First-principles data

ZnCoF$_{6}$ [#148], at T = 600 K by r2SCAN+U => a-axis phonon thermal conductivity κ$_{ph}$ 2.5 W m⁻¹ K⁻¹, lattice thermal conductivity along the b axis 2.5 W m⁻¹ K⁻¹, lattice part of the thermal conductivity along c 3.3 W m⁻¹ K⁻¹